Computed values

Within r2SCAN+U+rVV10, Cs4Mn3SnCl12 (Im-3m) is found to have a max. atomic-sphere spin moment ms of 4.43 μ_B. Within r2SCAN meta-GGA, a (110)-oriented surface of Co7Ni8Ga (No. 65) is found to have a surface energy per unit area of 1.9 J/m^2. a film of FePd(101) (P4/mmm) on MgAl2C2(0001) (P-3m1) was studied in r2SCAN+rVV10, where its shortest nearest-neighbor distance across the interface equals 2.11 Å and its interfacial dipole energy equals 1.37 eV. Ce6Si4S17 (P-1) was studied in r2SCAN meta-GGA, where its E_f equals -1.7 eV per atom. Within r2SCAN+rVV10, Sr0.39Ta0.31Zr0.3Ox glass (remark: a learned potential made the glass) is found to have a harmonic vibrational heat capacity per unit mass at 500 K of 0.426 kJ/(kg K) and a harmonic vibrational heat capacity per unit mass at 600 K of 0.439 kJ/(kg K). The point defect Br(Se) in AgAuTeSe3 (No. 11) (Wyckoff 4f, x = 0.06, y = 0.01, z = 0.29, most favourable chemical potentials for this defect) was studied in r2SCAN+rVV10 with HSE06 band edges (remark: further charges may be stable), where its ΔHf (EF = E_VBM + Eg/2) equals 1.43 eV. Within r2SCAN with HSE06 band edges, the point defect v(Ir) in IrPS (No. 198) (remark: further charges may be stable) is found to have a (+2/+3) charge transition level above the VBM of 0.52 eV, a (+2/+3) charge transition level below the CBM of 2.19 eV, a (+1/+2) charge transition level above the VBM of 0.71 eV, a (+1/+2) charge transition level below the CBM of 2.00 eV, a (0/+1) charge transition level above the VBM of 0.89 eV and a (0/+1) charge transition level below the CBM of 1.82 eV. PtGeBi (No. 198) was studied in r2SCAN meta-GGA, where its minimum Pt–Ge interatomic distance equals 2.51 Å and its minimum Ge–Bi interatomic distance equals 2.81 Å. Within r2SCAN meta-GGA, AgPt2Se4 (No. 227) is found to have a plasma energy ħω_p of 2.83 eV, a Fermi-surface rms average of vF of 3.17 ×10⁵ m/s and a figure of merit ρ0λ of 21.7 ×10⁻¹⁶ Ω m². Within DFT (PBEsol), PbCd3SeTe3 (No. 160) is found to have an E_f of -0.3 eV per atom. Within r2SCAN+rVV10, AuICl2 (No. 62) is found to have an E_f of -0.3 eV per atom. The point defect Ge(B) in PdB2O4 (No. 122) (on the 8d position, fractional coordinates 1.0, 0.25, 0.12) was studied in r2SCAN with HSE06 band edges (remark: further charges may be stable), where its (0/+1) charge transition level above the VBM equals 1.97 eV and its (0/+1) charge transition level below the CBM equals 0.95 eV. Within r2SCAN meta-GGA, RhAuBi2 (No. 164) is found to have an occupation n_6p per Bi atom of 3.1 and an occupied Bi 6p band centre relative to EF of -3.33 eV. Within DFT (PBEsol), LiPdGa2 (No. 225) is found to have an E_f of -0.6 eV per atom. Within r2SCAN meta-GGA, CaRhRuO6 (No. 163) is found to have an energy separation to the next valence band of the same spin of 0.07 eV. Within HSE06 hybrid DFT, Fr2AmCl6 (No. 139) is found to have a calculated min. direct gap of 1.87 eV. Na3CoF7 (Cm) was studied in r2SCAN+U, where its asymptotic Curie temperature equals 0.64 K. VFe2Ni (P4/mmm) was studied in r2SCAN meta-GGA, where its interband ε2 at 3 eV equals 23 and its interband ε2 at 5 eV equals 7.1. NH4NaPO3F·H2O (No. 7) was studied in r2SCAN+rVV10, where its elastic constant C11 equals 55.5 GPa, its elastic constant C12 equals 27.2 GPa, its elastic constant C13 equals 26.2 GPa, its elastic constant C22 equals 54.8 GPa, its elastic constant C23 equals 20.5 GPa and its elastic constant C33 equals 68.9 GPa. Within DFT (PBEsol), B7NAs6 (No. 119) is found to have a V/N of 12 Å³/atom. HfZrB4 (No. 191) was studied in r2SCAN meta-GGA, where its bare Drude plasma energy equals 4.59 eV, its smallest principal value of unscreened ħω_p equals 4.30 eV, its lowest plasmon energy equals 21.58 eV, its solar absorptance at zero transmittance equals 45 %, its visible light transmittance of a 10 nm film equals 22 % and its hyperbolic spectral bandwidth Δ(ħω) equals 0.00 eV. Within r2SCAN meta-GGA, V6RhAu (No. 200) is found to have a real part of the relative permittivity at 633 nm of -9.3 and an imaginary part of the dielectric constant at a wavelength of 633 nm of 38. Within r2SCAN meta-GGA, LaAu5Ga3 (No. 63) is found to have an interband ε2 at 0.5 eV of 71, an interband ε2 at 0.75 eV of 58, an interband ε2 at 1 eV of 54, an interband ε2 at 1.25 eV of 42, an interband ε2 at 1.5 eV of 32 and an interband ε2 at 2 eV of 18. Within r2SCAN meta-GGA, Sc2RuSn (No. 123) is found to have a hyperbolic spectral bandwidth Δ(ħω) of 0.00 eV and an avg. Im ε_inter for λ from 800 to 2500 nm of 31.